When ZrCr5P3 (P21/m) is calculated with r2SCAN, the mean Bader basin volume (Zr) is 13.7 Å³, the mean Bader basin volume (Cr) is 10.7 Å³ and the mean Bader basin volume (P) is 17.6 Å³.

We ran r2SCAN on YScMg<sub>6</sub> (No. 123) and found that its mean Bader basin volume (Y) is 23.8 Å³, its mean Bader basin volume (Sc) is 20.1 Å³ and its mean Bader basin volume (Mg) is 24.0 Å³.

When SrFeGe2 (P21/m) is calculated with r2SCAN, the mean Bader basin volume (Sr) is 18.8 Å³, the mean Bader basin volume (Fe) is 15.5 Å³ and the mean Bader basin volume (Ge) is 24.8 Å³.

We ran r2SCAN on Co3Ir2 (C2/m) and found that its mean Bader basin volume (Co) is 10.1 Å³ and its mean Bader basin volume (Ir) is 16.2 Å³.

We ran r2SCAN on La<sub>6</sub>Zn<sub>5</sub>Si (No. 65) and found that its mean Bader basin volume (La) is 25.2 Å³, its mean Bader basin volume (Zn) is 26.8 Å³ and its mean Bader basin volume (Si) is 31.0 Å³.

When LiTlSnBr<sub>6</sub> (No. 163) is calculated with r²SCAN+rVV10, the mean Bader basin volume (Li) is 3.8 Å³, the mean Bader basin volume (Tl) is 32.5 Å³, the mean Bader basin volume (Sn) is 14.8 Å³ and the mean Bader basin volume (Br) is 39.0 Å³.

We ran r2SCAN on Tb<sub>3</sub>Ni<sub>13</sub>B<sub>2</sub> (No. 191) and found that its mean Bader basin volume (Tb) is 15.3 Å³, its mean Bader basin volume (Ni) is 12.6 Å³ and its mean Bader basin volume (B) is 7.7 Å³.

We ran r2SCAN on BaH<sub>2</sub>P<sub>2</sub>O<sub>6</sub>·2H<sub>2</sub>O (No. 20) and found that its mean Bader basin volume (Ba) is 24.8 Å³, its mean Bader basin volume (H) is 1.7 Å³, its mean Bader basin volume (P) is 5.5 Å³ and its mean Bader basin volume (O) is 17.1 Å³.